Computed values

Within DFT (PBEsol), Cd5S3Se2 (space group R3m) is found to have a unit cell volume (hexagonal axes, 30 atoms) of 780.6 Å³.